Formula  Space group  Theory  Result
sodium thallium titanium fluoride NaTl₂TiF₆  I4/mmm, no. 139  r2SCAN+U  volume of the unit cell 308.8 Å³; number of formula units Z 2
scandium aluminum nitride Sc₄AlN₅  C2/m, no. 12  PET-OMat-S (machine-learned potential)  volume of the unit cell (20 atoms) 219.4 Å³
C₁₈H₁₀Cl₂Sb₂O₄  P2₁/c, no. 14  rVV10  volume of the unit cell 849.3 Å³; number of formula units Z 2
GePbSi2C3Sn  Cm  r2SCAN+SOC  volume of the unit cell (Z = 2) 253.1 Å³; volume per atom 15.82 Å³
Sr₆SbP₅  P31m, no. 157  DFT-r2SCAN  volume of the unit cell 361.8 Å³; number of formula units Z 1
UBrCl₄  P1̄, no. 2  r2SCAN+rVV10  volume of the unit cell 367.4 Å³; number of atoms in the cell 12; volume per atom 30.62 Å³
intermetallic LuAuAl  P6̄2m, no. 189  DFT-r2SCAN  volume of the unit cell (Z = 3) 178.2 Å³
Ta4W3Fe  Pmmm  DFT-r2SCAN  volume of the unit cell (Z = 1) 130.0 Å³; volume per atom 16.25 Å³
LiZn₃SbO₆  R3̄c, no. 167  DFT-PBEsol  volume of the unit cell (hexagonal axes) 766.8 Å³; number of atoms in the cell 66
scandium aluminum germanide ScAl₂Ge₂  P3̄m1, no. 164  DFT-r2SCAN  volume of the unit cell (5 atoms) 95.70 Å³
Ga₂B₆N₅P₃  P3m1, no. 156  MACE-MPA-0 (machine-learned potential)  volume of the unit cell (Z = 1) 152.3 Å³; volume per atom 9.518 Å³
OICl  R-3  PET-MAD-S 1.6 (machine-learned potential)  volume of the unit cell (hexagonal axes) 1435 Å³; number of atoms in the cell 54